Calculated properties

Task: estimate the DFT (PBEsol) result for Ag<sub>4</sub>SrBa (Immm).
Answer: unit cell volume 323.2 Å³ and number of atoms in the cell 12

Task: estimate the SCAN result for TiBi<sub>2</sub>SrO<sub>6</sub> (R3).
Answer: unit cell volume (hexagonal axes, Z = 3) 443.5 Å³

Task: estimate the HSE06 hybrid DFT result for Cu<sub>2</sub>NiCo<sub>3</sub> (Pm).
Answer: unit cell volume (Z = 1) 72.40 Å³ and volume per atom 12.07 Å³

Task: estimate the r2SCAN meta-GGA result for Hg<sub>2</sub>Zn<sub>3</sub>MgS<sub>5</sub>Se (Cm).
Answer: unit cell volume 541.2 Å³ and number of formula units Z 2

Q: What does DFT (PBE) give for rock-salt ZrP?
A: The unit cell volume (Z = 4) is 147.9 Å³ and the volume per atom is 18.49 Å³.

Task: estimate the DFT-LDA result for Ag<sub>7</sub>Ni (Fm-3m).
Answer: unit cell volume (32 atoms) 489.4 Å³

Task: estimate the r2SCAN meta-GGA result for Al<sub>7</sub>ScO<sub>12</sub> (R3).
Answer: unit cell volume (hexagonal axes) 532.2 Å³ and number of atoms in the cell 60

Q: What does MACE-MPA-0 (machine-learned potential) give for AlPtMo<sub>6</sub> (Pm-3)?
A: The unit cell volume (Z = 1) is 125.3 Å³.

Task: estimate the r2SCAN meta-GGA result for Ga<sub>2</sub>Hg<sub>3</sub>Mg<sub>6</sub> (Ibam).
Answer: unit cell volume (Z = 4) 910.4 Å³ and volume per atom 20.69 Å³

Q: What does HSE06 hybrid DFT give for Pb<sub>4</sub>SrS<sub>5</sub> (Immm)?
A: The unit cell volume (20 atoms) is 535.9 Å³ and the volume per atom is 26.79 Å³.

Task: estimate the r2SCAN meta-GGA result for P<sub>3</sub>TeO<sub>9</sub> (Cc).
Answer: unit cell volume 722.3 Å³, number of formula units Z 4 and volume per atom 13.89 Å³

Q: What does r2SCAN meta-GGA give for Ca16Al24Cr3O60(SO4) (I-4)?
A: The unit cell volume is 3192 Å³ and the number of atoms in the cell is 216.